Ti2PdAl3 (No. 166) was studied in HISS, where its unit-cell volume (hexagonal axes) equals 282.0 Å³ and its number of atoms in the cell equals 18. Within r2SCAN+rVV10, AuAlTe2 (Ibam) is found to have a unit-cell volume of 468.2 Å³ and a number of formula units Z of 4. Within MACE-MPA-0 (machine-learned potential), Nb4TaMo (No. 164) is found to have a unit-cell volume (6 atoms) of 106.6 Å³. Within r2SCAN+rVV10+SOC, Hf2SnSe5Te (Cm) is found to have a unit-cell volume of 487.5 Å³, a number of formula units Z of 2 and a volume per atom of 27.09 Å³. Within SevenNet-l3i5 (machine-learned potential), Li6AsPO8 (P23) is found to have a unit-cell volume of 165.5 Å³, a number of formula units Z of 1 and a volume per atom of 10.35 Å³. Within PET-OMat-S (machine-learned potential), Ti6Nb3FeRu2 (Cmmm) is found to have a unit-cell volume (Z = 2) of 381.3 Å³. Sc6TeS4 (No. 12) was studied in r2SCAN+rVV10, where its unit-cell volume (Z = 2) equals 434.4 Å³. In4BSb5 (No. 44) was studied in HSE, where its unit-cell volume equals 619.9 Å³, its number of formula units Z equals 2 and its volume per atom equals 31.00 Å³.